Simulation summary

## MoOS [F-43m]
PBEsol results
cell volume: 163.2 Å³
number of atoms in the cell: 12

## Ta5TiGa2C2 [Amm2]
SCAN+rVV10 results
cell volume V (20 atoms): 284.2 Å³

## Sr2Pb2HoCu3O8 [P2_1/c]
r2SCAN+U results
cell volume: 458.9 Å³
number of atoms in the cell: 32

## Cs2CaClI3 [Immm]
HSE06 results
unit-cell volume: 661.4 Å³
number of formula units Z: 2

## Y3In2N5 [R-3m]
PBEsol results
volume of the unit cell (hexagonal axes, Z = 3): 407.9 Å³

## W8ZnSi [P4/nmm]
r2SCAN results
unit cell volume: 306.0 Å³
number of atoms in the cell: 20

## RuCoCu [P-3m1]
PBEsol results
volume of the unit cell (6 atoms): 71.32 Å³

## SmRh2Si2 [I4/mmm]
r2SCAN results
conventional cell volume: 166.3 Å³
number of atoms in the cell: 10
volume per atom: 16.63 Å³

## SnGe4SeTe4 [Cm]
PBEsol results
cell volume V: 521.9 Å³
number of formula units Z: 2

## Y2ZnAs2Se [Pnma]
r2SCAN+rVV10 results
unit-cell volume: 552.2 Å³
number of formula units Z: 4

## Nb4PS4 [I4/mcm]
r2SCAN results
cell volume V (36 atoms): 1005 Å³

## TaRh2Al [P4/mmm]
HSE06 results
unit cell volume: 57.06 Å³
number of formula units Z: 1

## Ti2RuFeO6 [R3]
PET-MAD-S 1.6 (machine-learned potential) results
unit cell volume (hexagonal axes, Z = 3): 294.4 Å³

## TiMnRhPb [F-43m]
vdW-DF3-opt2 results
volume of the unit cell: 244.7 Å³
number of atoms in the cell: 16

## GaInBN3 [P3m1]
PBE results
volume of the unit cell (Z = 2): 134.0 Å³

## DyAsTe [Pnma]
vdW-DF-cx results
unit cell volume: 292.6 Å³
number of atoms in the cell: 12

## SrMgInAl2 [Imm2]
r2SCAN results
conventional cell volume: 248.5 Å³
number of atoms in the cell: 10

## ordered Mg0.75Hg0.25Po [Pmn2_1]
r2SCAN+rVV10 results
unit-cell volume: 589.3 Å³
number of atoms in the cell: 16
volume per atom: 36.83 Å³

## m-HfO2
HSEsol results
conventional cell volume: 135.5 Å³
number of formula units Z: 4

## Na2Pt2P2SO7 [Cm]
WC results
cell volume V: 432.1 Å³
number of formula units Z: 2
volume per atom: 15.43 Å³

## CaSn2I6 [R-3m]
rev-vdW-DF2 results
unit cell volume (hexagonal axes): 1099 Å³
number of formula units Z: 3

## CON6 [Pnma]
r2SCAN+rVV10 results
volume of the conventional unit cell (32 atoms): 409.6 Å³

## AgInBr4 [P2_1/c]
r2SCAN results
cell volume: 353.4 Å³
number of formula units Z: 2

## La3FeSn [P4mm]
r2SCAN+rVV10 results
unit cell volume: 141.6 Å³
number of atoms in the cell: 5